Simulation summary

crystal & symmetry & method & result \\
\hline
tetragonal PO$_{2}$ & I4$_{1}$/amd & PET-OMAD-S (machine-learned potential) & volume of the unit cell 119.4 Å³; number of formula units Z 4 \\
Pb4STe2Se & I4/mmm & GFN1-xTB (tight binding) & volume of the unit cell 878.6 Å³; number of atoms in the cell 32 \\
tetragonal Ta$_{8}$VCrC$_{8}$ & P4/m & PBEsol & volume of the unit cell 207.1 Å³; number of atoms in the cell 18 \\
triclinic C$_{3}$H$_{3}$N$_{7}$S$_{3}$ & P-1 & r2SCAN+rVV10 & volume of the unit cell 426.2 Å³; number of atoms in the cell 32 \\